Computed values

CoPSe (Pbca) by r2SCAN+rVV10 => cell volume (Z = 8) 349.7 Å³
vanadium silicide (V5Si) (Cmmm, no. 65) by DFT (r2SCAN) => volume of the conventional unit cell (12 atoms) 156.2 Å³
yttrium silicide (YSi) (Cmcm, no. 63) by r2SCAN+D3(BJ) => unit-cell volume 343.5 Å³, number of formula units Z 8
CuSbF6 (P-31c, no. 163) by r2SCAN+D3(BJ) => unit cell volume (Z = 2) 214.2 Å³
Pt-Ag-Au compound PtAg3Au4 (Immm, no. 71) by DFT (r2SCAN) => cell volume V 276.5 Å³, number of formula units Z 2
EuF3 (Pnma) by DFT (PBE) => volume of the conventional unit cell (16 atoms) 211.4 Å³
NiCo2SiGe (P3m1, no. 156) by PET-OMat-S (machine-learned potential) => unit cell volume 61.90 Å³, number of atoms in the cell 5, volume per atom 12.38 Å³
pyrochlore Y2Ti2O7 (Fd-3m) by DFT (PBEsol) => cell volume (Z = 8) 1014 Å³, volume per atom 11.52 Å³
BaSrHf2O6 (I-42m) by hybrid DFT (HSE06) => volume of the conventional unit cell 282.6 Å³, number of formula units Z 2
calcium lead fluoride (Ca2PbF6) (I4/mmm, no. 139) by r2SCAN+rVV10 => unit cell volume 260.5 Å³, number of atoms in the cell 18
Ga3BNAs3 (Pmm2, no. 25) by r2SCAN+SOC => cell volume V 137.4 Å³, number of formula units Z 1
Ta6C3N (R3) by DFT (r2SCAN) => volume of the unit cell (hexagonal axes) 379.5 Å³, number of atoms in the cell 30
manganese platinum sulfide (MnPtS4) (Imma, no. 74) by DFT (r2SCAN) => unit cell volume 470.2 Å³, number of formula units Z 4, volume per atom 19.59 Å³
TiPdNiGa (F-43m) by DFT (PBEsol) => unit cell volume 217.6 Å³, number of atoms in the cell 16
Sc-Rh compound Sc4Rh3 (R-3m, no. 166) by DFT (r2SCAN) => unit cell volume (hexagonal axes) 390.4 Å³, number of formula units Z 3, volume per atom 18.59 Å³
MgZn2Sc2O6 (R3m) by DFT (PBEsol) => volume of the conventional unit cell (hexagonal axes) 398.1 Å³, number of atoms in the cell 33
chromium germanide (CrGe) (Amm2, no. 38) by DFT (r2SCAN) => volume of the conventional unit cell 194.4 Å³, number of formula units Z 6
Fe-Sn compound Fe2Sn (P-3m1, no. 164) by hybrid DFT (HSE06) => volume of the unit cell 47.09 Å³, number of formula units Z 1
lithium vanadium oxide (LiV2O5) (Pnma, no. 62) by CHGNet 0.3.0 (machine-learned potential) => unit cell volume 391.3 Å³, number of formula units Z 4
iridium selenide (IrSe2) (Pnma, no. 62) by DFT (PBE) => volume of the unit cell 485.5 Å³, number of atoms in the cell 24
ordered IrGe0.5Si0.5 (Pmn21, no. 31) by DFT (PBEsol) => unit cell volume (8 atoms) 117.7 Å³
Ga3P2Bi (P3m1, no. 156) by PBEsol+D3(BJ) => conventional cell volume 136.9 Å³, number of formula units Z 1
zinc nickel oxide (Zn10Ni3O16) (C2/m, no. 12) by DFT (r2SCAN) => unit cell volume 1169 Å³, number of atoms in the cell 116, volume per atom 10.08 Å³
Au-Ni-In compound AuNiIn (F-43m, no. 216) by BEEF-vdW => cell volume V (12 atoms) 246.8 Å³, volume per atom 20.57 Å³
magnesium scandium sulfide (MgScS2) (P-3m1, no. 164) by DFT (r2SCAN) => unit cell volume 71.40 Å³, number of atoms in the cell 4
YTeBr (Pmmn, no. 59) by rVV10 => unit cell volume 210.2 Å³, number of atoms in the cell 6
lithium scandium chloride (Li3ScCl6) (C2, no. 5) by DFT (r2SCAN) => unit cell volume (80 atoms) 1665 Å³
PdPt3Ge2Si2 (Pm, no. 6) by MACE-MPA-0 (machine-learned potential) => cell volume (8 atoms) 127.1 Å³
rubidium lithium vanadium fluoride (Rb2LiVF6) (Fm-3m, no. 225) by r2SCAN+U => cell volume V 552.0 Å³, number of atoms in the cell 40, volume per atom 13.80 Å³
W2Mo2SeTe7 (P3m1, no. 156) by rev-vdW-DF2 => volume of the unit cell 297.1 Å³, number of formula units Z 1
La2SeF4 (R-3m, no. 166) by DFT (r2SCAN) => unit cell volume (hexagonal axes, 21 atoms) 353.6 Å³
Be2Ru (P63/mmc) by optPBE-vdW => cell volume (Z = 4) 116.2 Å³